According to Boltzmann equation in r²SCAN+U, Be3CoCuO5 in R3m, rhombohedral (temperature: 300) has an isotropically averaged lattice contribution to the thermal conductivity at 300 K (DFT+U, r2SCAN functional) of 113.4 W/(m·K), a κ_lat along the lowest-conductivity axis (T = 300 K, BTE, r²SCAN+U) of 40.95 W/(m·K), a ratio of κ_ph along the most conductive direction to that along the least conductive (300 K, Boltzmann equation, r²SCAN+U) of 3.65, an average frequency-normalised phonon broadening at 300 K from r2SCAN+U Boltzmann transport calculations of 0.30 % and a κ_C/(κ_P + κ_C) at T = 300 K (r2SCAN+U phonon BTE) of 0.11 %.